magnesium antimonide (MgSb₂) (I4₁22), temperature: 300, bands: hse06, carriers: holes, doping: 19 by strained cells' levels (r²SCAN, without spin-orbit coupling) -> deformation potential E_def of the valence band 1.0 eV
silver indium gallium oxide (Ag₂InGaO₄) (P3̄m1) by strained cells' levels (r²SCAN, without spin-orbit coupling) -> deformation potential E_def of the valence band 3.6 eV